At the PET-OMAD-S+D3(BJ) (machine-learned potential) level, ZrS₂ [R3̄m] shows a unit-cell volume (hexagonal axes, Z = 9) of 556.4 Å³.
According to DFT-LDA, Hf₂N₂S [P3̄m1] has a unit-cell volume of 68.10 Å³ and a number of formula units Z of 1.
According to r²SCAN, CsNbF6 [R-3] has a unit-cell volume (hexagonal axes) of 434.2 Å³, a number of atoms in the cell of 24 and a volume per atom of 18.09 Å³.
At the SevenNet-0 (machine-learned potential) level, orthorhombic FeTe₂ shows a unit-cell volume of 127.7 Å³ and a number of atoms in the cell of 6.
According to PET-OMAD-S (machine-learned potential), rhombohedral GeTe has a unit-cell volume (hexagonal axes, Z = 3) of 156.6 Å³.
At the r²SCAN level, CuBeGaSe₃ [Cc] shows a unit-cell volume of 484.3 Å³ and a number of formula units Z of 4.
According to GGA-PBEsol, NaLi₃Nb₄O₁₂ [R3] has a unit-cell volume (hexagonal axes, 60 atoms) of 656.2 Å³ and a volume per atom of 10.94 Å³.
At the r2SCANh level, KAuO2 [Pmmm] shows a unit-cell volume of 63.00 Å³, a number of atoms in the cell of 4 and a volume per atom of 15.75 Å³.